Computed values

We ran DFT (r2SCAN) on BaIrO3 (#62) and found that its conventional cell volume is 296.8 Å³ and its number of formula units Z is 4.
When RuZn3 (#221) is calculated with DFT (r2SCAN), the volume of the conventional unit cell (Z = 1) is 53.40 Å³.